First-principles data

formula & symmetry & theory & plasma frequency [eV] & rms Fermi velocity [×10⁵ m/s] & resistivity times mean free path [×10⁻¹⁶ Ω m²] & lowest plasma frequency [eV] & highest plasma frequency [eV] & resistivity times mean free path along best axis [×10⁻¹⁶ Ω m²] \\
\hline
BaIn3Ge & I4mm & r²SCAN & 4.12 & 8.99 & 28.5 & 1.75 & 4.89 & 21.0 \\
Y7InS5 & Cmcm & r²SCAN & 2.55 & 3.45 & 28.3 & 1.99 & 2.95 & 20.7 \\